Simulation summary

Cs3PO2S2 (space group Pnma, orthorhombic), gap: G0W0 | the Bethe-Salpeter equation (on r²SCAN's bands, from G0W0's gap) | calculated lowest dipole-allowed excitonic transition energy (using the G_0W_0 gap): 4.54 eV
RbLiGeO3 (space group P21), gap: G0W0 | the Bethe-Salpeter equation (on r²SCAN's bands, from G0W0's gap) | calculated lowest dipole-allowed excitonic transition energy (using the G_0W_0 gap): 5.43 eV
CaGeO3 wollastonite (space group P-1), gap: G0W0 | the Bethe-Salpeter equation (on r²SCAN's bands, from G0W0's gap) | calculated lowest dipole-allowed excitonic transition energy (using the G_0W_0 gap): 5.90 eV
antiferroelectric sodium cyanide | the Bethe-Salpeter equation (on r²SCAN's bands, from G0W0's gap) | calculated lowest dipole-allowed excitonic transition energy (using the G_0W_0 gap): 6.53 eV